Q: What does DFT (r2SCAN) give for hexagonal zirconium monoxide?
A: The Wulff shape elongation is 1, the Wulff shape flatness is 1.13, the largest {hkl} Wulff area fraction is 57.7 %, the average surface energy of the equilibrium crystal shape is 1.72 J m⁻², the formation energy of a 5-nanometer particle is -2.727 eV/atom and the Wadell sphericity of the Wulff polyhedron is 0.93.

Task: estimate the r²SCAN+rVV10 result for NdIrIn2 [Cmcm, orthorhombic].
Answer: Wulff shape elongation 1.01, Wulff shape flatness 1.109, largest {hkl} Wulff area fraction 33 %, average surface energy of the equilibrium crystal shape 1.27 J m⁻², formation energy of a 5-nanometer particle -0.434 eV/atom and Wadell sphericity of the Wulff polyhedron 0.95

Task: estimate the r²SCAN+rVV10 result for KPt2S3 [R-3m].
Answer: Wulff shape elongation 1, Wulff shape flatness 3.26, largest {hkl} Wulff area fraction 56 %, average surface energy of the equilibrium crystal shape 0.57 J m⁻², formation energy of a 5-nanometer particle -0.652 eV/atom and Wadell sphericity of the Wulff polyhedron 0.75

Task: estimate the r²SCAN+rVV10 result for stannite-type Cu2CdSiTe4.
Answer: Wulff shape elongation 1, Wulff shape flatness 1.25, largest {hkl} Wulff area fraction 42 %, average surface energy of the equilibrium crystal shape 0.531 J m⁻², formation energy of a 5-nanometer particle -0.089 eV/atom and Wadell sphericity of the Wulff polyhedron 0.95

Q: What does DFT (r2SCAN) give for Zr10Al6O [P-31m, trigonal]?
A: The Wulff shape elongation is 1, the Wulff shape flatness is 1.07, the largest {hkl} Wulff area fraction is 17.3 %, the average surface energy of the equilibrium crystal shape is 1.75 J m⁻², the formation energy of a 5-nanometer particle is -0.471 eV/atom and the Wadell sphericity of the Wulff polyhedron is 0.98.

Q: What does r²SCAN+rVV10 give for K2NaGaAs2 [Ibam, orthorhombic]?
A: The Wulff shape elongation is 1.05, the Wulff shape flatness is 1.753, the largest {hkl} Wulff area fraction is 47 %, the average surface energy of the equilibrium crystal shape is 0.38 J m⁻², the formation energy of a 5-nanometer particle is -0.558 eV/atom and the Wadell sphericity of the Wulff polyhedron is 0.88.

Task: estimate the r²SCAN+rVV10 result for Ba2Mg2CuP3 [P63/mmc, hexagonal].
Answer: Wulff shape elongation 1.03, Wulff shape flatness 1, average surface energy of the equilibrium crystal shape 0.89 J m⁻², formation energy of a 5-nanometer particle -0.868 eV/atom and Wadell sphericity of the Wulff polyhedron 0.95

Q: What does DFT (r2SCAN) give for MnCoGa [I4mm, tetragonal]?
A: The Wulff shape elongation is 1, the Wulff shape flatness is 1.049, the largest {hkl} Wulff area fraction is 39 %, the average surface energy of the equilibrium crystal shape is 1.67 J m⁻², the formation energy of a 5-nanometer particle is -0.083 eV/atom and the Wadell sphericity of the Wulff polyhedron is 0.92.

Q: What does DFT (r2SCAN) give for melilite Sr2CoSi2O7?
A: The Wulff shape elongation is 1, the Wulff shape flatness is 1.29, the largest {hkl} Wulff area fraction is 38 %, the average surface energy of the equilibrium crystal shape is 1.08 J m⁻², the formation energy of a 5-nanometer particle is -2.799 eV/atom and the Wadell sphericity of the Wulff polyhedron is 0.94.

Q: What does DFT (r2SCAN) give for ordered Sn0.25Ge0.75 [P-4m2, tetragonal]?
A: The Wulff shape elongation is 1, the Wulff shape flatness is 1.08, the largest {hkl} Wulff area fraction is 26 %, the average surface energy of the equilibrium crystal shape is 0.90 J m⁻², the formation energy of a 5-nanometer particle is 0.227 eV/atom and the Wadell sphericity of the Wulff polyhedron is 0.97.

Task: estimate the DFT (r2SCAN) result for YZr2N3 [I4/mmm, tetragonal].
Answer: Wulff shape elongation 1, Wulff shape flatness 1, average surface energy of the equilibrium crystal shape 1.342 J m⁻², formation energy of a 5-nanometer particle -1.761 eV/atom and Wadell sphericity of the Wulff polyhedron 0.81

Task: estimate the r²SCAN+rVV10 result for Cu3Sn3S8 [R-3m, rhombohedral].
Answer: Wulff shape elongation 1, Wulff shape flatness 1.32, largest {hkl} Wulff area fraction 42 %, average surface energy of the equilibrium crystal shape 0.56 J m⁻², formation energy of a 5-nanometer particle -0.367 eV/atom and Wadell sphericity of the Wulff polyhedron 0.91